Computed values

Na2HfBr6 (P-31m) by r²SCAN+rVV10 -> m*_DOS (electrons) 10 m0, NC (300 K) 8.3e+20 cm⁻³, energy difference between the first and second conduction bands 0.00 eV, effective mass of holes 1.3 m0, hole density-of-states effective mass 2.3 m0, effective density of states in the valence band at room temperature 8.9e+19 cm⁻³
Ti3Pd4Sn (Pmma) by DFT-r2SCAN -> magnetic moment 0.00 μB per atom